Computed values

Ni2Be12C3 in I4/mmm by DFT (r2SCAN) → unit cell volume (34 atoms) 254.3 Å³
Ag5NiSn2 in Pmm2 by PET-OMat-S (machine-learned potential) → unit cell volume (8 atoms) 146.4 Å³
ZrNb$_3$Ru in R3m by DFT (r2SCAN) → unit cell volume (hexagonal axes, 15 atoms) 263.7 Å³
Na$_4$IBr$_3$ in Pm-3m by DFT (PBEsol) → unit cell volume 224.1 Å³, number of formula units Z 1
Sr$_2$ZrSnO$_6$ in P4/mmm by SevenNet-l3i5 (machine-learned potential) → unit cell volume 143.3 Å³, number of atoms in the cell 10
C4H16B2N2 in P-1 by r²SCAN+rVV10 → unit cell volume (24 atoms) 181.2 Å³
Hg$_2$Cd$_2$O$_3$S in P4/mmm by DFT (PBEsol) → unit cell volume (Z = 1) 123.7 Å³, volume per atom 15.46 Å³
Ba$_3$SnO$_4$ in Amm2 by SevenNet-0 (machine-learned potential) → unit cell volume (Z = 2) 337.6 Å³, volume per atom 21.10 Å³
HfZr$_4$Se$_{10}$ in P-3m1 by rVV10 → unit cell volume 389.8 Å³, number of formula units Z 1, volume per atom 25.99 Å³
Al$_2$GaP$_2$As in Imm2 by GFN1-xTB (tight binding) → unit cell volume 263.0 Å³, number of formula units Z 2
RbCeTeCl$_2$ in Cmcm by r²SCAN+rVV10 → unit cell volume 710.0 Å³, number of atoms in the cell 20, volume per atom 35.50 Å³
Hf$_2$B in R3m by vdW-DF3-opt2 → unit cell volume (hexagonal axes) 286.9 Å³, number of formula units Z 6
Ti5NbAl6 in Immm by DFT (r2SCAN) → unit cell volume (Z = 2) 387.3 Å³
CuZnGePN$_4$ in I-4 by hybrid DFT (HSE06) → unit cell volume 166.9 Å³, number of formula units Z 2
ScRuRh$_2$B in P4/mmm by DFT (PBEsol) → unit cell volume 67.36 Å³, number of atoms in the cell 5
Zn3Si2S3 in R3m by DFT (r2SCAN) → unit cell volume (hexagonal axes) 483.6 Å³, number of formula units Z 3, volume per atom 20.15 Å³
Ti$_8$NiCu$_3$ in P4/mmm by r²SCAN+rVV10 → unit cell volume (12 atoms) 178.6 Å³
Sc2Ru3Ir in R-3m by DFT (r2SCAN) → unit cell volume (hexagonal axes, 18 atoms) 292.5 Å³
V-phase Sc$_2$AlSi$_2$ by DFT (PBE) → unit cell volume (Z = 2) 174.6 Å³, volume per atom 17.46 Å³
ZrPtS$_4$ in P2/m by PBE+D3(BJ) → unit cell volume (Z = 1) 118.1 Å³, volume per atom 19.68 Å³
TaVO5 in I4mm by DFT (PBE) → unit cell volume 243.0 Å³, number of atoms in the cell 14
Ba$_4$Se$_3$S in Pmmm by r²SCAN+rVV10 → unit cell volume 281.8 Å³, number of formula units Z 1
In$_2$PAs in R3m by SevenNet-l3i5+D3(BJ) (machine-learned potential) → unit cell volume (hexagonal axes) 324.7 Å³, number of formula units Z 3
Ba$_2$SnO$_4$ in Ama2 by hybrid DFT (HSE06) → unit cell volume (Z = 4) 544.4 Å³
K$_3$TaS$_4$ in I-43m by DFT (PBEsol) → unit cell volume 452.1 Å³, number of formula units Z 2
tetragonal TlInTe$_2$ by r²SCAN+rVV10 → unit cell volume (16 atoms) 524.6 Å³
Ca$_2$PF in Pmmn by DFT (r2SCAN) → unit cell volume (8 atoms) 169.6 Å³
iron pyrite (FeS$_2$) by PET-OMat-S (machine-learned potential) → unit cell volume (Z = 4) 156.4 Å³, volume per atom 13.03 Å³
KSrHgSb in F-43m by r²SCAN+D3(BJ) → unit cell volume (16 atoms) 516.1 Å³
Ba$_6$Pt$_3$Bi in P2$_1$/m by r²SCAN+rVV10 → unit cell volume (20 atoms) 759.8 Å³, volume per atom 37.99 Å³
Li5Al4 in P-3m1 by DFT (r2SCAN) → unit cell volume 144.2 Å³, number of atoms in the cell 9, volume per atom 16.02 Å³
Cu$_4$Ge$_2$Se$_5$S in P1 by DFT (r2SCAN) → unit cell volume 251.6 Å³, number of atoms in the cell 12